Computed values

Crystal  Space group  Functional  Result
BaAg2Se2  C2/c  r2SCAN+rVV10  modulus of elasticity in shear 11.3 GPa; Young's modulus (Y) 31.2 GPa; Poisson coefficient 0.38; mass per unit volume 6.05 g/cc; K 41.7 GPa; AU 7.1
BiS4Sr3  I4/mmm  r2SCAN+rVV10  formation energy from the elements -1.87 eV/atom